{"formula": "KMnVF₆", "sg": "P312", "xc": "SCAN0", "remark": "another spin order may be lower", "net magnetic moment [μB/formula unit]": 7.00}
{"formula": "LiCu2F6", "sg": "P42/mnm", "xc": "r2SCAN", "magnetic moment per formula unit [μB]": 0.00}
{"formula": "Rb₃Cu₂Cl₇", "sg": "Ccce", "xc": "r²SCAN+U+rVV10", "total magnetic moment [μB/formula unit]": 0.00}
{"formula": "Rb₆O₂Te", "sg": "P3̄1m", "xc": "r²SCAN+rVV10", "net magnetic moment [μB per formula unit]": 0.00}
{"formula": "CsErS₂", "sg": "R3̄m", "xc": "LDA", "remark": "other calculations of this phase find no net moment", "M_tot [μB per formula unit]": 2.99}
{"formula": "CsNaCa₄SiAs₂", "sg": "P2/m", "xc": "r2SCAN", "total spin moment per formula unit [μB]": 0.00}
{"formula": "BaBOF₃", "sg": "Cc", "xc": "r2SCAN", "total magnetic moment per formula unit [μB]": 0.00}
{"formula": "MgGa₄", "sg": "I4/m", "xc": "PBE", "magnetic moment per formula unit [μB]": 0.00}
{"formula": "MnAsSe₄", "sg": "P1̄", "xc": "LDA", "remark": "another spin order may be lower", "magnetic moment per formula unit [μB]": 2.26}
{"formula": "BaHfGe₃O₉", "sg": "P6̄c2", "xc": "r2SCAN", "net moment [μB/formula unit]": 0.00}
{"formula": "Nb₃As₄", "sg": "R3̄m", "xc": "r²SCAN+rVV10", "magnetic moment [μB per formula unit]": 0.00}
{"formula": "Y₅Cu₂Bi", "sg": "I4/mcm", "xc": "r2SCAN", "total magnetic moment [μB/formula unit]": 0.00}
{"formula": "VFeO3", "sg": "R3c", "xc": "r2SCAN", "remark": "other calculations of this phase find no net moment", "net moment [μB/formula unit]": 5.99}
{"formula": "Pt2CuGa", "sg": "P4/mmm", "xc": "r2SCAN", "magnetic moment [μB/formula unit]": 0.00}
{"formula": "Na₂SrSbH", "sg": "P4₂/mmc", "xc": "r²SCAN+rVV10", "total magnetic moment per formula unit [μ_B]": 0.00}
{"formula": "calcite-type VBO₃", "xc": "HSEsol", "net moment per formula unit [μB]": 2.0}
{"formula": "MgNbFe₄", "sg": "F4̄3m", "xc": "PBEsol", "total spin moment per formula unit [μB]": 5.62}
{"formula": "CrTi₂NbN₄", "sg": "R3m", "xc": "PBEsol", "remark": "another spin order may be lower", "total magnetic moment per formula unit [μB]": 1.92}
{"formula": "Cu₄NiAl₃S₈", "sg": "P4̄", "xc": "r2SCAN", "remark": "the magnetic order is undecided", "magnetic moment [μB/formula unit]": 0.00}
{"formula": "YScCF₂", "sg": "R3̄m", "xc": "r²SCAN+rVV10", "magnetic moment [μB/formula unit]": 0.00}
{"formula": "D03 Fe₃Ga", "xc": "vdW-DF3-opt2", "net magnetic moment [μB per formula unit]": 5.97}
{"formula": "YBiO₂S", "sg": "P3m1", "xc": "HSE06+D3", "magnetic moment [μB/formula unit]": 0.00}
{"formula": "EuZnBi", "sg": "P6₃/mmc", "xc": "PBEsol", "remark": "another spin order may be lower", "magnetic moment per formula unit [μB]": 7.13}
{"formula": "YFe₂BSi", "sg": "I4mm", "xc": "PBEsol", "remark": "doubtful: it relaxed to a cell whose proportions differ from the given one's by over 8%; other calculations of this phase find no net moment", "magnetic moment per formula unit [μB]": 1.33}
{"formula": "Mg2Pd3Zn2Pb", "sg": "P63/mmc", "xc": "r2SCAN", "total magnetic moment [μB per formula unit]": 0.00}
{"formula": "RaAg₂", "sg": "I4₁/amd", "xc": "r2SCAN", "net magnetic moment [μB/formula unit]": 0.00}
{"formula": "W7Mo", "sg": "R-3m", "xc": "revTPSS", "total magnetic moment per formula unit [μ_B]": 0.00}
{"formula": "Fe₅Si", "sg": "P3̄m1", "xc": "HSE12s", "total magnetic moment per formula unit [μB]": 14.08}
{"formula": "In₂TeSe₂", "sg": "I4₁md", "xc": "r²SCAN+rVV10", "total magnetic moment [μB per formula unit]": 0.00}
{"formula": "MnPd₈", "sg": "I4/mmm", "xc": "r2SCAN", "magnetic moment per formula unit [μB]": 6.92}
{"formula": "MnNi₂Ga₃", "sg": "P4/mmm", "xc": "PBEsol", "remark": "not the ground state", "net moment per formula unit [μB]": 0.00}
{"formula": "La₂CrO₆", "sg": "C2/c", "xc": "r2SCAN", "total magnetic moment per formula unit [μB]": 0.00}